Calculated properties

At the r²SCAN shifted to the HSE06 gap level, Cu2CeNa2Se4 (space group C2/m, No. 12) shows a refractive index at 589 nm (nearly perpendicular to the ab plane) of 2.80, a refractive index at 589 nm (along b) of 3.07 and a refractive index at 589 nm (at 6° from a) of 3.95.
At the HSE06 + spin-orbit coupling level, an Al0.75Ga0.25As0.1875P0.8125/Al0.0625Ga0.9375As0.375P0.625 heterostructure grown on Al0.875Ga0.125P(001) shows an electron barrier from the first layer into the second of 0.419 eV, a hole barrier from the first layer into the second of -0.544 eV, a computed first layer's gap of 2.08 eV and a computed second layer's gap of 1.95 eV.
At the diffusion Monte Carlo on cohesion (with LDA's fixed nodes) level, spinel Mg2SiO4 shows a cohesive energy by diffusion Monte Carlo of 5.74 eV per atom.
According to r²SCAN+U, V3YRa2O8 (space group Cmmm, No. 65) has a distance to the next valence band of its spin of 0.00 eV.